1. Rb3Sr3IrO8 (space group R-3m): r²SCAN energy above the hull (EAH) 75 meV per atom, E_coh 4.39 eV atom⁻¹, electronic density of states at the Fermi level N(EF) 0.52 per eV per atom, γ_band 18.4 mJ/(mol K²), mass per unit volume 4.81 g/cm3, formation energy per atom including spin-orbit coupling -1.903 eV atom⁻¹
2. Fe4Ir5Ga (space group P4/mmm, No. 123): r²SCAN energy above the hull (EAH) 14 meV per atom, E_coh 5.96 eV atom⁻¹, electronic density of states at the Fermi level N(EF) 0.25 per eV per atom, γ_band 6.0 mJ/(mol K²), mass per unit volume 15.46 g/cm3, formation energy per atom including spin-orbit coupling -0.231 eV atom⁻¹
3. IrPtP (space group P21/c, No. 14): r²SCAN energy above the hull (EAH) 55 meV per atom, E_coh 5.83 eV atom⁻¹, electronic density of states at the Fermi level N(EF) 0.27 per eV per atom, γ_band 1.89 mJ/(mol K²), mass per unit volume 15.11 g/cm3, formation energy per atom including spin-orbit coupling -0.402 eV atom⁻¹
4. CoPtAl2 (space group P21, No. 4), ε_[100] = +0.75%, uniaxial: PBEsol+DMFT electronic heat capacity coefficient 12.096 mJ/(mol K²)
5. CoIrPt6 (space group I4/mmm, No. 139): r²SCAN energy above the hull (EAH) 25 meV per atom, E_coh 5.80 eV atom⁻¹, electronic density of states at the Fermi level N(EF) 0.74 per eV per atom, γ_band 13.84 mJ/(mol K²), mass per unit volume 20.05 g/cm3, formation energy per atom including spin-orbit coupling -0.041 eV atom⁻¹
6. L10 NiPt (space group P4/mmm), +3% shear strain between [001] and [100]: PBEsol+DMFT electronic heat capacity coefficient 14.086 mJ/(mol K²) [expt.: unstrained Pt0.5Ni0.5 (alloy, disordered fcc, Fm-3m): Sommerfeld coefficient = 12.81 mJ/(mol K²) (polycrystal, disordered, low-temperature specific heat)]
7. MgTiIrAl (space group F-43m, No. 216): GGA-PBEsol lowest optical phonon frequency at Γ (imaginary shown as negative) 174.4 cm⁻¹, average linear thermal expansion coefficient at room temperature 9.387 ppm/K, Grüneisen constant γ at room temperature 1.824, Cp at room temperature 89.52 J/(mol K), S_298.15 103.44 J/(mol K)
8. Ba4CaCu3O9 (space group Pm-3n): r²SCAN phonon entropy at 50 K 39 J/(mol K), phonon entropy at 100 K 139 J/(mol K), phonon entropy at 200 K 325 J/(mol K), phonon entropy at 298 K 462 J/(mol K), phonon entropy at 600 K 734 J/(mol K), phonon entropy at 1000 K 945 J/(mol K)
9. CsBi(SeO4)2 (space group R-3): r²SCAN phonon entropy at 50 K 76 J/(mol K), phonon entropy at 100 K 152 J/(mol K), phonon entropy at 200 K 268 J/(mol K), phonon entropy at 298 K 353 J/(mol K), phonon entropy at 600 K 530 J/(mol K), phonon entropy at 1000 K 674 J/(mol K)
10. Pt4Au2Si7 (space group C2/m): r²SCAN energy above the hull (EAH) 30 meV per atom, E_coh 5.19 eV atom⁻¹, electronic density of states at the Fermi level N(EF) 0.16 per eV per atom, γ_band 4.9 mJ/(mol K²), mass per unit volume 10.61 g/cm3, formation energy per atom including spin-orbit coupling -0.396 eV atom⁻¹
11. AuGa2 with Pd on 3 of 7 Au sites: r²SCAN relative formation volume ΔVf/V_elements -0.335 %, formation energy (E_form) -0.323 eV/atom, E(compound) − E(competing phases) 0.0036 eV/atom
12. TiPtHg (space group P4/nmm): PBEsol+DMFT electronic heat capacity coefficient 7.737 mJ/(mol K²)